r2SCAN+rVV10 shifted to the HSE06 gap predicts that Sr2CaSbN [P4/mmm] has a n(E ⊥ c) at 589 nm of 3.34 and a refractive index along the c axis at 589 nm of 3.19.
r2SCAN+rVV10 gives a-SiCO (atomic ratio Si:C:O = 87:6:7, density 2.470 g/cm³) (remark: a learned potential made the glass) a Cahill-Pohl minimum thermal conductivity at 300 K of 1.1 W/m·K, a Cahill minimum lattice thermal conductivity κ_min at high temperature of 1.4 W/m·K, a longitudinal speed of sound of 7.86 km s⁻¹ and a vT of 4.50 km s⁻¹.
r2SCAN gives GaB3P2Sb2 [Cmm2] (in the AlB3P2Sb2 lattice) a nearest-neighbor distance averaged over all atoms of 2.155 angstrom and an average distance from the Ga site to its 4 nearest neighbors of 2.377 angstrom.
r2SCAN predicts that Sc6PdIn2 [P-62m] has an In quadrupolar coupling constant CQ (absolute value) of 349 MHz and an In NQR frequency ν_NQR (highest line) of 58.1 MHz.
r2SCAN gives Ti3NbB4 [Amm2] a calculated band-gap energy of 0.0 eV.
r2SCAN predicts that a neutral Sb vacancy (V_Sb) (site 3 of 3) in a sheet of Sb6STe8 (calculated in a cell of 30 atoms) (remark: doubtful) has a work function Φ of 5.4 eV.
r2SCAN predicts that MgNb2Ni9 [P4/mmm] has an interband contribution to ε2 at 3 eV of 22 and an interband contribution to ε2 at 5 eV of 6.7.
r2SCAN+SOC predicts that hole carriers in K2AgBi [Cmcm] (remark: The undoped crystal's own electrons and holes change the coefficient by 10 μV/K or more up to 10¹⁸ per cm³ at 900 K, and the second set's often at heavier doping and lower temperature too. Those values hang on the gap, and on giving electrons and holes the same relaxation time. r2SCAN usually makes a gap too narrow. HSE06 gives these bands a gap of 1.12 eV) has a highest power factor normalised by the relaxation time at 300 K of 19 ×10¹⁰ W/(m K² s), a highest power factor normalised by the relaxation time at 600 K of 32 ×10¹⁰ W/(m K² s) and a highest power factor normalised by the relaxation time at 900 K of 40 ×10¹⁰ W/(m K² s).
PBEsol predicts that MgPd2Sn [Fm-3m] has an average DOS within approximately ±0.2 eV of the Fermi level of 0.352 states/eV per atom and an average Fermi velocity of 9.702 10⁵ m/s.
r2SCAN gives Sc8Se [P-62m] a net spin moment of 0.0 μ_B/atom.
HSE06 gives NbGa [Cmcm] (-0.5% (010) biaxial strain) (remark: without LO-TO splitting) a highest optical phonon frequency at Γ of 309 cm^-1.
r2SCAN+U predicts that beta-NiUO4 (for T = 600 K) has an a-axis lattice thermal conductivity of a single 100 nm grain of 3.5 W/m·K, a lattice thermal conductivity along the b axis within a single 100 nm grain of 3.1 W/m·K and a single-grain lattice thermal conductivity κl (c axis, 100 nm grain) of 2.4 W/m·K.
r2SCAN+rVV10 gives GaBi [P21/m] a CIELAB lightness L* of 94, an a* (CIELAB colour) of -1, a colour coordinate b* of 2 and a CIELAB chroma of 2.
r2SCAN predicts that Mn3Zn [P4/mmm] has an interband contribution to ε2 at 0.5 eV of 50, an interband contribution to ε2 at 0.75 eV of 40, an interband contribution to ε2 at 1 eV of 25, an interband contribution to ε2 at 1.25 eV of 17, an interband contribution to ε2 at 1.5 eV of 15 and an interband contribution to ε2 at 2 eV of 12.
HISS+SOC gives Ta2Nb2FePt [Cmmm] (m/n superlattice, m = 2, n = 2) a calculated band-gap energy of 0.0 eV.
r2SCAN+DMFT at 600 K with a fixed double counting gives alpha-dicobalt silicide (double counting: fixed, kelvin: 600) a magnetic-ion share of the DMFT DOS at the gap edge where that share is smaller (0 if gapless or if a wide band sets the gap) of 0.00 %.
r2SCAN+rVV10 predicts that La2MnSb4 [P-4m2] has a density of states at the Fermi level of 0.33 per eV per atom.
TASK gives CrRu3 [Imm2] an average DOS within approximately ±0.2 eV of the Fermi level of 0.949 states/eV per atom and an average Fermi velocity of 4.344 10⁵ m/s.
r2SCAN gives ScZr2Ga [P4/mmm] a B0 of 86 GPa.
r2SCAN+U predicts that LiLaNpO5 [C2/c] has a zz component of the Li electric-field-gradient tensor in its principal axis system of 0.099 ×10²¹ V/m², a (Vxx − Vyy)/Vzz at the Li site of 0.47, a Li quadrupolar coupling constant CQ (absolute value) of 0.096 MHz, a Li NQR frequency ν_NQR (highest line) of 0.050 MHz, a zz component of the La electric-field-gradient tensor in its principal axis system of 33.5 ×10²¹ V/m² and a (Vxx − Vyy)/Vzz at the La site of 0.23.
r2SCAN predicts that Ni15O16 [P-1] has a B0 of 204 GPa.
r2SCAN predicts that yttrium indium oxide [P6_3cm] has a ratio of bulk to shear moduli (K/G) of 2.46, a longitudinal wave velocity of 6.40 km s⁻¹, a transverse speed of sound of 3.29 km s⁻¹, an average elastic wave velocity vm of 3.68 km s⁻¹, a characteristic Debye temperature Θ of 454 K and a κ_min of 1.2 W/m·K.
r2SCAN predicts that LaVGe3 [P6_3/mmc] has a V quadrupolar coupling constant CQ (absolute value) of 0.704 MHz, a V NQR frequency ν_NQR (highest line) of 0.151 MHz, a zz component of the Ge electric-field-gradient tensor in its principal axis system of 3.04 ×10²¹ V/m², a (Vxx − Vyy)/Vzz at the Ge site of 0.83, a Ge quadrupolar coupling constant CQ (absolute value) of 14.4 MHz and a Ge NQR frequency ν_NQR (highest line) of 2.26 MHz.
r2SCAN+rVV10 with HSE06 band edges predicts that PtSe2 monolayer in contact with RuO2(110) (remark: this method failed a lab check: a barrier's change between two contacts, against spectra) has a ΦBn of 1.17 eV and a ΦBp of 0.575 eV.
r2SCAN+rVV10 shifted to the HSE06 gap gives Cs4Zr3Se14 [C2/c] a refractive index in the long-wavelength limit of 2.50, an optical permittivity ε_opt of 6.23, a refractive index at 589 nm of 2.82, a long-wavelength birefringence of 0.246, an optical birefringence at 589 nm of 0.475 and an E_onset (direct absorption, α = 1/μm) of 2.30 eV.
HSE06 predicts that SrMn6O11 [Cmc21] has a size of the largest magnetic moment inside any manganese atomic sphere of 3.71 Bohr magnetons and a size of the largest magnetic moment inside any oxygen atomic sphere of 0.14 Bohr magnetons.
r2SCAN+rVV10 predicts that ZrTeS [Pm] has a small-sphere absorption in water over the 400–700 nm range of 13 μm²/μm³ and a small-sphere absorption in water over the 700–1350 nm range of 6.6 μm²/μm³.
r2SCAN gives Na3TiIr3S8 [R-3m] a hull distance of 58 meV atom⁻¹, an atomisation energy per atom of 4.47 eV per atom, a mass per unit volume of 5.55 g/cm3 and a spin-orbit-corrected formation energy per atom of -0.946 eV per atom.
r2SCAN+rVV10 with HSE06 band edges predicts that an Ag vacancy (V_Ag) in K2AgAs3Se6 [P2_1/c] (defect formation energy minimized over growth conditions) (remark: further charges may be stable) has a defect formation energy of the 0 charge state for EF at the valence band edge of 0.63 eV and a defect formation energy of the -1 charge state for EF at the valence band edge of 1.15 eV.
r2SCAN gives Cs2NiH6 [Fm-3m] a B0 of 14 GPa.
LDA predicts that LiHfRhSi [F-43m] has an E_form of -0.8 eV per atom.
r2SCAN shifted to the HSE06 gap gives LiLa2TcO6 [P2_1/c] a calculated energy difference ΔE (absorption onset minus band gap) of 0.06 eV, an E_onset (direct absorption, α = 10/μm) of 1.62 eV and a η_max of an ideal 0.5 μm thick solar cell (direct transitions only) of 20.0 %.